amorphous Ni55N20Al14B11; DFT (r2SCAN) (remark: a learned potential made the glass); mass density (ρ): 6.45 g cm⁻³
monoclinic Ba₂ZnIn₂ (space group C2/m); DFT (r2SCAN); V_zz(Zn): 1.68 ×10²¹ V/m²; EFG asymmetry parameter η at the Zn site: 0.30; Zn quadrupolar coupling constant C_Q (absolute value): 4.95 MHz; highest Zn NQR frequency: 1.46 MHz